Computed values

HSE06 with spin–orbit coupling run on Cd2P3I (C2/c) finished: undoped Seebeck coefficient (900 K) = -558 μV/K
PET-OMat-S (machine-learned potential) run on HgInGaS4 (P2), superlattice period 2 + 2 finished: shear modulus (Hill average) = 18.09 GPa, Young's modulus (Hill average) = 45.50 GPa, Poisson's ratio (Hill average) = 0.258, longitudinal speed of sound in a polycrystal = 3.402 km/s, transverse speed of sound in a polycrystal = 1.944 km/s, elastic Debye temperature = 218.6 K
r2SCAN meta-GGA run on ScRuSn (P4/nmm) finished: states at the Fermi level = 0.61 per eV per atom
r2SCAN meta-GGA run on Li2In2GeS6 (Cc) finished: elastic constant (C46) = -1.7 GPa
r2SCAN meta-GGA run on Cu2POF5 (Imm2) (remark: doubtful: it relaxed to a cell whose proportions differ from the given one's by over 8%) finished: energy of formation = -1.85 eV per atom
r2SCAN meta-GGA run on K2Na2Eu4Ta2O13 (C2/c) finished: electrons per atom (filled shells, Ta 5d) = 2.5, band centre from the valence band top (filled shells, Ta 5d) = -4.01 eV, electrons per atom (filled shells, O 2p) = 4.9, band centre from the valence band top (filled shells, O 2p) = -2.50 eV
MACE-MPA-0 (machine-learned potential) run on Ba2BiO6 (Fm-3m) finished: energy of formation = -1.34 eV per atom
r2SCAN meta-GGA run on BaAgS2 (P4/mmm) finished: volume = 26.2 Å³ per atom